Formula & Symmetry & Case & Method & Result \\
\hline
Ba$_{6}$Ti$_{5}$S$_{15}$F & C222$_{1}$, orthorhombic & - & r2SCAN & calculated least direct gap 0.45 eV \\
Cs$_{2}$FeTe$_{2}$ & Ibam, orthorhombic & - & r2SCAN+rVV10 & calculated least direct gap 0.99 eV; calculated band gap with spin-orbit coupling 0.99 eV \\
Ba$_{2}$LuNbO$_{6}$ & Fm$\bar{3}$m, cubic & - & HSE06 & calculated least direct gap 4.53 eV; calculated band gap with spin-orbit coupling 4.50 eV \\
Li$_{2}$BaGeSe$_{3}$S & Cm, monoclinic & - & HSE06 & calculated least direct gap 2.45 eV; calculated band gap with spin-orbit coupling 2.45 eV \\
MnTeS & F$\bar{4}$3m, cubic & - & HSE06 & calculated least direct gap 0.71 eV \\
NaSi$_{2}$As$_{3}$ & Cc, monoclinic & - & r2SCAN & calculated least direct gap 0.78 eV \\
Cs$_{2}$CeY$_{2}$S$_{6}$ & C2/m, monoclinic & - & HSE06 & calculated least direct gap 2.60 eV; calculated band gap with spin-orbit coupling 2.49 eV \\
Ba$_{4}$LaRu$_{3}$O$_{12}$ & C2/m, monoclinic & - & r2SCAN & calculated least direct gap 0.52 eV \\
SiTeS & Pbam, orthorhombic & - & HSE06 & calculated least direct gap 2.89 eV; density 2.71 g/cm³; energy above competing phases 24 meV/atom \\
SrMg$_{3}$TiN$_{4}$ & I4$_{1}$/a, tetragonal & - & HSE06 & calculated least direct gap 3.79 eV; calculated band gap with spin-orbit coupling 3.60 eV \\
Rb$_{2}$BeI$_{4}$ & P2$_{1}$/m, monoclinic & - & HSE06 & calculated least direct gap 4.86 eV; calculated band gap with spin-orbit coupling 4.60 eV \\
Sn2Ta2O7 & Fd-3m & on the r2SCAN structure & HSE06 & calculated least direct gap 2.46 eV \\
Rb4SiO4 & C2/c & - & HSE06 & calculated least direct gap 4.21 eV; calculated band gap with spin-orbit coupling 4.15 eV \\
RbYHg$_{2}$F$_{8}$ & C2/m, monoclinic & - & HSE06 & calculated least direct gap 4.52 eV; calculated band gap with spin-orbit coupling 4.32 eV; calculated least direct gap with spin-orbit coupling 4.40 eV \\
Ca$_{3}$SiN$_{3}$H & C2/c, monoclinic & - & HSE06 & calculated least direct gap 3.66 eV; calculated band gap with spin-orbit coupling 3.53 eV \\
ordered Sr$_{0.5}$Ca$_{0.5}$Te & R$\bar{3}$m, rhombohedral & - & r2SCAN+rVV10 & calculated least direct gap 2.90 eV; calculated band gap with spin-orbit coupling 1.69 eV \\